{"formula": "Co2BeZn", "sg": "P-6m2", "case": "double counting: fixed, bands: pbesol, kelvin: 600", "xc": "PBEsol+DMFT at 600 K with a fixed double counting", "magnetic ions' share of the states at the poorer edge of the gap by DMFT, taken as 0 if there is no gap or a wide band sets it [%]": 0.00}